Calculated properties

Within PBEsol+DMFT, the (001) facet of Co₄InS₈ in F4̄3m, no. 216 (t_film = 4.8 Å) is found to have an electronic heat capacity coefficient γ of 64.19 mJ/(mol K²).

Mo₆SbAs in Pm3̄, no. 200 was studied in PBEsol+DMFT, where its electronic heat capacity coefficient γ equals 13.408 mJ/(mol K²).

Within PBEsol+DMFT, the (110) facet of WMoAl₂ in P4mm, no. 99 (t_film = 4.6 Å) is found to have an electronic heat capacity coefficient γ of 3.380 mJ/(mol K²).

Within PBEsol+DMFT, SrNiS3 in P63/mmc is found to have an electronic heat capacity coefficient γ of 3.945 mJ/(mol K²).

Within PBEsol+DMFT, the (001) facet of Co₂PdNi₆ in C2/m, no. 12 (t_film = 7.1 Å) is found to have an electronic heat capacity coefficient γ of 266.40 mJ/(mol K²).

Co3NiCu2 in Pm was studied in PBEsol+DMFT, where its electronic heat capacity coefficient γ equals 175.20 mJ/(mol K²).

Within PBEsol+DMFT, a (100) film of CaFeC (about 12 Å thick (on the ordered crystal's own axes), with Cd for the outermost Ca) is found to have an electronic heat capacity coefficient γ of 3.942 mJ/(mol K²).

Ni₂Te in Cmcm, no. 63 ((010)-plane biaxial strain: +0.5%) was studied in PBEsol+DMFT, where its electronic heat capacity coefficient γ equals 10.935 mJ/(mol K²).